According to r²SCAN+U, AlTiO3 (P1) has a linear pressure coefficient of E_g of -10.8 meV/GPa, a calculated volumetric deformation potential of the energy gap of 2.45 eV, a calculated a_V (lowest direct gap) of 2.29 eV, a log-log slope of magnetic moment versus volume of 0.15 and a bulk modulus (K) of 226 GPa.

At the r2SCAN meta-GGA level, BaSr3Ag4 (Im-3m) shows a Fermi-level density of states of 0.78 per eV per atom.

According to r2SCAN meta-GGA, NaCu3V4O12 (Im-3) has a η_Q(V) of 0.00, a magnitude of C_Q(V) of 1.68 MHz, a max. NQR freq. (V) of 0.359 MHz, a V_zz(O) of -3.57 ×10²¹ V/m², a η_Q(O) of 0.28 and a magnitude of C_Q(O) of 2.21 MHz.

According to HSE06 hybrid DFT, zirconium at the tantalum position in TaW7 (Pm-3) (substitution level 1/8) (remark: doubtful) has an electronic DOS in a window of about ±0.4 eV centered on the Fermi energy of 0.421 states/eV per atom.

At the r²SCAN+rVV10 level, C15H10KNO5 (P21) shows a calculated E_g of 2.19 eV.

At the r²SCAN, for the best-conducting or the mean polarisation level, Li5Be12Al12 (I-43m) (wavelength: 1240, thickness: 10) (remark: above a zero of ε1 at 0.67 eV that is too damped to count) shows a lowest plasmon energy ħω_p (highest-conductivity or averaged polarization) of 15.82 eV.

According to r2SCAN meta-GGA, K4CePu3O12 (P-1) has a saturation magnetization of 0.074 T.

At the r²SCAN+rVV10 level, Ba2NiSb2 (C2/m) shows a resistivity–mean free path product along the worst axis of 156 ×10⁻¹⁶ Ω m².

According to r2SCAN meta-GGA, C28H2O10N28S4 (P-1) (gap: HSE06, wavelength: 589, thickness: 500) has a calculated Kane parameter E_p for the transition across the lowest direct bandgap of 0.00 eV.

According to r²SCAN+rVV10 shifted to the HSE06 gap, C12H14CaN4O8 (C2/c) has a long-wavelength limit of the optical refractive index n_∞ of 1.67, an ion-clamped dielectric constant of 2.79, an index of refraction at 589 nm of 1.70, a double refraction at long wavelengths of 0.176, a Δn at 589 nm of 0.193 and an Abbe number of 29.

According to r2SCAN meta-GGA, the (001) surface of BiGaAl2O6 (C2/c) (terminated by O over O and Al, from the bulk band edges) has a CBM depth below vacuum of 3.39 eV.

At the r2SCAN meta-GGA level, Ti2N2F (I4/mmm) shows a V_zz(Ti) of 3.86 ×10²¹ V/m², a η_Q(Ti) of 0.00, a magnitude of C_Q(Ti) of 23.0 MHz, a max. NQR freq. (Ti) of 4.94 MHz, a V_zz(N) of 0.10 ×10²¹ V/m² and a η_Q(N) of 0.00.

At the r²SCAN+rVV10 level, Rb2FeTe2 (Ibam) shows a formation energy of -0.83 eV atom⁻¹.

According to PET-OMAD-S (machine-learned potential), MgCdZn2S4 (P-42m) (-2% biaxial strain parallel to (001)) has a lowest ω_opt(Γ) (< 0 if imaginary) of 64.94 cm^-1.

According to r²SCAN+rVV10, La2SiN2S2 (C2/c) has a mass per unit volume of 4.66 g/cc, an E_compound − E_competing phases of 110 meV atom⁻¹ and an atomization energy per atom of 6.10 eV atom⁻¹.

At the r²SCAN+rVV10 level, Fd-3m NdPt2(110) on F-43m ZnSe(110) shows a shortest distance across the interface of 2.46 Å and an interface dipole of -0.717 eV.